With r2SCAN, we obtain for BaCu5Ga2 (Immm) a formation energy relative to the convex hull of 178 meV atom⁻¹, a cohesive energy of 3.44 eV/atom, an electronic density of states at the Fermi level N(EF) of 0.45 per eV per atom, a γ_band of 8.40 mJ/(mol K²) and a crystallographic density Dx of 7.18 g/cm3.

Calculations on CrRh6Ga (P4/mmm) with r2SCAN yield a formation energy relative to the convex hull of 24 meV atom⁻¹, a cohesive energy of 5.11 eV/atom, an electronic density of states at the Fermi level N(EF) of 0.83 per eV per atom, a γ_band of 15.68 mJ/(mol K²) and a crystallographic density Dx of 11.28 g/cm3.

Calculations on Sc3S4 (C2/m) with a learned potential, harmonic, at constant volume, on a structure that the potential relaxed and DFT didn't yield a constant-volume heat capacity CV at 298 K (MLIP, harmonic approximation) of 154.7 J/(mol K).

With PBEsol+DMFT, we obtain for SrCu3SO3 (Pm) an electronic heat capacity coefficient of 11.472 mJ/(mol K²).

With r2SCAN, we obtain for Fe3Ni4Pd (Pmma) a formation energy relative to the convex hull of 57 meV atom⁻¹, a cohesive energy of 4.66 eV/atom, an electronic density of states at the Fermi level N(EF) of 0.46 per eV per atom, a γ_band of 8.56 mJ/(mol K²) and a crystallographic density Dx of 9.07 g/cm3.

Calculations on MnCo2Ga3 (P4/mmm) with r2SCAN, harmonic yield a S_vib(298 K, r2SCAN) of 181.8 J/(mol K), an ω_max(Γ) (r2SCAN, no LO-TO splitting) of 249 cm-1, a phonon ω_min (r2SCAN, negative if imaginary, else 0) of 0 cm-1, a minimum optical phonon frequency at q = 0 (r2SCAN, imaginary given as negative) of 109 cm-1, a mean phonon wavenumber at the r²SCAN level of 183 cm-1 and a zero-point vibrational energy (ZPVE) from the r2SCAN meta-GGA of 34.0 meV atom⁻¹.

With PBEsol+DMFT at 600 K with a fixed double counting, we obtain for Sc4Fe2NiBe (R-3m) (double counting: fixed, bands: pbesol, kelvin: 600) a spectral weight on magnetic ions normalised to the total at the poorer edge of the DMFT energy gap, assigned 0 if there is no gap or a broad band sets it of 0.00 % and an electronic heat capacity coefficient by DMFT of 28.0 mJ/(mol K²).

Calculations on Nb5Ga2Sn (Fmmm) with r2SCAN yield a formation energy relative to the convex hull of 8 meV atom⁻¹, a cohesive energy of 5.50 eV/atom, an electronic density of states at the Fermi level N(EF) of 0.67 per eV per atom, a γ_band of 12.56 mJ/(mol K²), a crystallographic density Dx of 8.53 g/cm3 and a formation energy E_f calculated with spin–orbit coupling (SOC) of -0.364 eV/atom.

Calculations on Sr3Pt3Ge (C2/m) with r2SCAN yield a formation energy relative to the convex hull of 68 meV atom⁻¹, a cohesive energy of 4.63 eV/atom, an electronic density of states at the Fermi level N(EF) of 0.38 per eV per atom, a γ_band of 6.30 mJ/(mol K²), a crystallographic density Dx of 8.75 g/cm3 and a formation energy E_f calculated with spin–orbit coupling (SOC) of -0.835 eV/atom.

With r2SCAN, we obtain for Mg3PdAu (Cmcm) a formation energy relative to the convex hull of 37 meV atom⁻¹, a cohesive energy of 3.09 eV/atom, an electronic density of states at the Fermi level N(EF) of 0.28 per eV per atom, a γ_band of 3.30 mJ/(mol K²), a crystallographic density Dx of 7.16 g/cm3 and a formation energy E_f calculated with spin–orbit coupling (SOC) of -0.562 eV/atom.

Calculations on Ta4Co7Ag (R-3m) (-2% uniaxial strain along [1-100]) with PBEsol+DMFT yield an electronic heat capacity coefficient of 49.74 mJ/(mol K²).

With r2SCAN+rVV10, we obtain for SnO2-ZnO glass (molar ratio 73:27) (remark: a learned potential made the glass) a lattice vibrational entropy at 300 K of 2.45 k_B per atom and a zero-point energy of 66.6 meV atom⁻¹.

With r2SCAN, we obtain for BaCaAu2Zn2 (P-3m1) a formation energy relative to the convex hull of 1 meV atom⁻¹, a cohesive energy of 2.94 eV/atom, an electronic density of states at the Fermi level N(EF) of 0.58 per eV per atom, a γ_band of 8.22 mJ/(mol K²), a crystallographic density Dx of 7.89 g/cm3 and a formation energy E_f calculated with spin–orbit coupling (SOC) of -0.636 eV/atom.

Calculations on Ag2CuP2O7 (C2/c) with r2SCAN yield an isochoric molar heat capacity at 50 K of 62 J/(mol K), an isochoric molar heat capacity at 100 K of 110 J/(mol K), an isochoric molar heat capacity at 200 K of 172 J/(mol K), an isochoric molar heat capacity at 298 K of 209 J/(mol K), an isochoric molar heat capacity at 600 K of 264 J/(mol K) and an isochoric molar heat capacity at 1000 K of 284 J/(mol K).

With r2SCAN, we obtain for Mg4TiPt5 (P4/mmm) a formation energy relative to the convex hull of 9 meV atom⁻¹, a cohesive energy of 4.92 eV/atom, an electronic density of states at the Fermi level N(EF) of 0.40 per eV per atom, a γ_band of 9.3 mJ/(mol K²), a crystallographic density Dx of 12.01 g/cm3 and a formation energy E_f calculated with spin–orbit coupling (SOC) of -0.895 eV/atom.

Calculations on BaSr3Si8 (R32) with r2SCAN yield a mean linear expansion coefficient α at 300 K of 10.96 ×10⁻⁶ K⁻¹, a Grüneisen γ(300 K) of 1.300, a Cp(300 K) of 274.9 J/(mol K) and an entropy S at T = 298.15 K of 366.1 J/(mol K).